* CaRhF6 (space group #148): r2SCAN meta-GGA (remark: the magnetic order is undecided) net moment per formula unit 1.00 μB
* CaBeO2 (space group #152): HSE06 hybrid DFT net moment 0.00 μB/formula unit
* KTaSi2O7 (space group #100): r2SCAN meta-GGA net magnetic moment 0.00 μB per formula unit
* LiPtIn2 (space group Fm-3m): r2SCAN meta-GGA total spin moment per formula unit 0.00 μB
* BaCuBSe3 (space group #31): r2SCAN meta-GGA magnetic moment per formula unit 0.00 μB
* SrPb2Cl6 (space group #143): r²SCAN+rVV10 magnetic moment 0.00 μB/formula unit
* Mg8V5O16 (space group #1): r²SCAN+U net magnetic moment per f.u. 0.00 Bohr magnetons
* Mn3Cr2S6 (space group #164): r²SCAN+rVV10 (remark: the magnetic order is undecided) magnetic moment 11.0 μB per formula unit
* Zr3Zn (space group #221): r2SCAN meta-GGA total spin moment per formula unit 0.00 μB
* BaSrGaSbO6 (space group #216): HSE06 hybrid DFT magnetic moment 0.00 μB per formula unit
* Sr3NiScO6 (space group #15): r²SCAN+U net moment per formula unit 1.00 μB
* VFeRu3 (space group #2): r2SCAN meta-GGA magnetic moment 0.00 μB/formula unit